Calculated properties

| Crystal | Symmetry | Case | Functional | Remark | Impurity solution energy relative to its pure element [eV] |
|---|---|---|---|---|---|
| WC-type TeZr | - | isolated Sn solute atom | r2SCAN meta-GGA | it replaces Te; with a chemical potential of -1.75 eV for the replaced atom | -0.23 |
| BSi2Ti6 | P-62m, hexagonal | isolated Cu solute atom | r2SCAN meta-GGA | it replaces Si; with a chemical potential of -2.23 eV for the replaced atom | 0.46 |
| NiPd2Te2 | Ibam | dilute Cu solute | r2SCAN meta-GGA | it replaces Pd; with a chemical potential of -0.42 eV for the replaced atom | 0.45 |
| alpha-Si3Ta5 | - | isolated Sb solute atom | r2SCAN meta-GGA | it replaces Si; with a chemical potential of -1.54 eV for the replaced atom | 0.26 |
| Cr3NPd | P-4m2, tetragonal | isolated Si solute atom | r2SCAN meta-GGA | it replaces Pd; with a chemical potential of -0.3 eV for the replaced atom | -0.38 |
| Mn3Pd5 | Cmmm, orthorhombic | isolated Al solute atom | r2SCAN meta-GGA | it replaces Mn; with a chemical potential of -0.88 eV for the replaced atom | -2.04 |
| C49 Si2Ti | - | isolated Ge solute atom | r2SCAN meta-GGA | it replaces Si; with a chemical potential of -0.05 eV for the replaced atom | 0.27 |
| mitrofanovite Pt3Te4 | - | isolated Si solute atom | r2SCAN+rVV10 | it replaces Te; with a chemical potential of -0.65 eV for the replaced atom | -0.41 |